DFT results

r2SCAN run on cubic MgCoH3 (Pm-3m) finished: calculated band gap Eg = 1.2 eV